compound & space group & case & functional & remark & result \\
\hline
tetragonal SrAu$_{2}$O$_{4}$ (100) on hexagonal AlN (10$\bar{1}$0) & - & - & r2SCAN+rVV10 & - & work of separation 2.83 J/m²; shortest distance across 1.51 Å; interface dipole 1.03 eV \\
triclinic C$_{5}$H$_{9}$NS$_{2}$ & No. 2 & - & r2SCAN+rVV10 & - & distance to the next valence band 0.12 eV \\
RbPuSe4 & P4/nbm & - & r2SCAN+rVV10 & - & distance to the next valence band of its spin 0.00 eV \\
tetragonal RbCuCl$_{2}$ & No. 129 & - & DFT (PBEsol) & - & lowest optical phonon at the zone centre (negative if imaginary) 30.72 cm⁻¹; mean electronic relative permittivity 3.586; long-wavelength refractive index (mean over directions) 1.894 \\
AgCu2SbTe4 & I-42m & at 2 GPa & PET-OMat-S (machine-learned potential) & - & lowest optical phonon at the zone centre (negative if imaginary) 30.64 cm⁻¹ \\
rhombohedral CsGdSe$_{2}$ & No. 166 & - & DFT (PBEsol) & - & lattice constant a 4.233 Å; lattice constant c 24.67 Å; density 5.832 g/cm³; mean distance to the nearest neighbour 3.055 Å; mean distance from Cs to its 6 nearest neighbours 3.542 Å \\
tetragonal Sr$_{2}$Mn$_{2}$OS$_{2}$F$_{2}$ & No. 139 & - & r2SCAN+rVV10 & - & formation energy -2.71 eV/atom \\
TbCuSO$_7$H$_3$ & Pnma & - & r2SCAN+U & - & bulk modulus 85 GPa \\
tetragonal Ca$_{2}$Pt$_{5}$Cu$_{2}$In & No. 127 & - & r2SCAN meta-GGA & - & reflectance (450 nm) 54 %; reflectance (550 nm) 56 %; reflectance (633 nm) 58 %; reflectance (650 nm) 58 % \\
orthorhombic Y$_{2}$AgSn & No. 38 & - & r2SCAN meta-GGA & - & volume 26.6 Å³/atom \\
denningite-type CuMnTe$_{4}$O$_{10}$ & - & - & r2SCAN+U & - & electron effective mass 37.00 m_e \\
rhombohedral SbNiH$_{6}$ & No. 148 & at a pressure of 3 GPa & HSE06 hybrid DFT & - & calculated band gap 0.00 eV \\
PdNi5 & Cmmm & - & DFT (PBEsol) & - & magnetic moment 0.59 μB/atom \\
Co2TaAl & Fm-3m & - & r2SCAN meta-GGA & - & calculated band gap with spin-orbit coupling 0.00 eV \\
orthorhombic MgVO$_{3}$ & No. 63 & (111) surface, O termination above O and MgV & r2SCAN+U & - & outer atoms move out from slab middle (O) -0.03 Å \\
trigonal Ti$_{5}$Mn$_{7}$ & No. 164 & - & r2SCAN meta-GGA & metallic, and in good metals electrons carry most of the heat & bulk over shear modulus 0.91; longitudinal sound speed 5.06 km/s; transverse sound speed 3.38 km/s; mean sound speed 3.70 km/s; Debye temperature 453 K; minimum lattice thermal conductivity 1.1 W/(m K) \\